DFT results

## InGaSe2 (P-3m1), nanosheet, 3 layers thick
MACE-MPA-0+D3(BJ) (machine-learned potential) results
cleavage energy: 0.31 J/m2

## MoSeTe (P-3m1), nanosheet, layer number N = 1
PBE+D3(BJ) results
cleavage energy: 0.59 J/m2

## CdI2-type HfS2, nanosheet, 4 layers thick
r2SCAN+D3(BJ) results
cleavage energy: 0.35 J/m2

## PtS2 (P-3m1), nanosheet, layer number N = 1
PBE+D3(BJ) results
cleavage energy: 0.57 J/m2

## Sb2SSeTe (R3m), nanosheet, layer number N = 1
PBE+D3(BJ) results
cleavage energy: 0.41 J/m2

## Bi2Sb2S3Te3 (Cm), nanosheet, layer number N = 1
PBE+D3(BJ) results
cleavage energy: 0.40 J/m2

## WSSe (R3m), nanosheet, 2 layers thick
PBE+D3(BJ) results
cleavage energy: 0.63 J/m2

## CdCl2-type NiI2 (R-3m), nanosheet, 3 layers thick
PBE+D3(BJ) results
remark: not the ground state
cleavage energy: 0.29 J/m2

## WSTe (P63mc), nanosheet, 5 layers thick
PBE+D3(BJ) results
cleavage energy: 0.89 J/m2

## P-AuBr, nanosheet, 3 layers thick
r2SCAN+D3(BJ) results
cleavage energy: 0.28 J/m2

## Janus SnSSe (P3m1), sheet, 2 layers
DFT (LDA) results
cleavage energy: 0.19 J/m2

## CdZnCl4 (C2/m), nanosheet, 2 layers thick
MACE-MPA-0+D3(BJ) (machine-learned potential) results
cleavage energy: 0.23 J/m2

## Mo2TeS3 (Cm), nanosheet, 2 layers thick
PBE+D3(BJ) results
cleavage energy: 0.63 J/m2

## In2GaSeS3 (P3m1), sheet, 2 layers
r2SCAN+D3(BJ) results
cleavage energy: 0.29 J/m2

## PbZnTe2 (P63mc), sheet, 2 layers
PET-OMat-S+D3(BJ) (machine-learned potential) results
cleavage energy: 0.34 J/m2

## Bi3SbTe6 (Cm), nanosheet, 2 layers thick
PBE+D3(BJ) results
cleavage energy: 0.45 J/m2